Computed values

PdCu6 (R-3m, rhombohedral), (10-17) surface by the study of adsorption in HSE06+D4 (starting from r²SCAN's structures) => H* adsorption energy ΔE_ads (hybrid DFT, HSE06+D4) -0.40 eV, adsorption energy E_ads of CO calculated using HSE06 with the D4 dispersion correction -1.42 eV, hydrogen adsorption energy minus CO adsorption energy from HSE06 with the D4 dispersion correction 1.02 eV
AlPO4 (aluminium orthophosphate) (P6_3mc, hexagonal) by r2SCAN meta-GGA => refractive index for light polarized perpendicular to the c axis 1.396, nc 1.398 [experiment: AlPO4 (phase not stated): refractive index 1.5369 (single crystal, at 400 nm, in the basal plane, 298 K), refractive index 1.5334 (single crystal, at 600 nm, along c, 298 K)]
wurtzite zinc monosulfide, conduction electrons by PBEsol on HSE06 bands => drift mobility μa along a at T = 300 K 460 cm2/V·s, drift mobility μc along c at T = 300 K 480 cm2/V·s
Pnnm RuAs2(010) on P21/c Ca3WO6(001) by r²SCAN+rVV10 with HSE06 band edges => barrier height for holes going from RuAs2 to Ca3WO6 2.46 eV, barrier height for electrons going from Ca3WO6 to RuAs2 -1.17 eV
ordered Sc0.875In0.125N (I4/mmm, tetragonal) by r2SCAN meta-GGA (remark: without LO-TO splitting) => highest phonon wavenumber at q = 0 (without LO–TO splitting) 635 cm-1
Hf3Mn4Si4 (Immm, orthorhombic) by r2SCAN meta-GGA => number of electrons in occupied 5d states per Hf atom 3.2, barycentre of the filled part of the Hf 5d band referenced to the Fermi energy -2.66 eV, number of electrons in occupied 3d states per Mn atom 5.8, barycentre of the filled part of the Mn 3d band referenced to the Fermi energy -2.58 eV, number of electrons in occupied 3p states per Si atom 3.2, barycentre of the filled part of the Si 3p band referenced to the Fermi energy -3.64 eV
CaPdO3 (C2/m, monoclinic) by DFT (PBEsol) => lowest Γ-point phonon frequency excluding acoustic modes (imaginary reported as negative) -98.28 cm-1, mean clamped-ion dielectric constant 6.239, polarization-averaged long-wavelength refractive index 2.498
I-42d AgInTe2(110) on F-43m GaN(110) by r²SCAN+rVV10 => ideal work of separation (W_sep) 0.86 J m-2, d_min (film–substrate) 2.22 Å, dipole potential step across the interface -0.12 eV
Hf3Te2 (I4/mmm, tetragonal) by r²SCAN+rVV10 => axial strain εa (%) at a volume strain of 1% 0.13, linear strain along c (%) per 1% increase in volume 0.74
RbKCdSn (Amm2, orthorhombic) by r²SCAN shifted to the HSE06 gap => refractive index along the a axis at 589 nm 4.38, refractive index for 589 nm light polarised parallel to the b-axis 2.40, RI at 589 nm (along c) 4.87
Sr4SeS3 (C2/m), La on Sr's site, site 4i at 0.13 0 0.38 by HSE06 hybrid DFT => (+1/0) defect level above the top of the valence band 3.22 eV, (+1/0) defect level below the bottom of the conduction band 0.05 eV
Sr3CoNbO7 (Aea2, orthorhombic) by HSE06 hybrid DFT => theoretical lowest direct bandgap 2.41 eV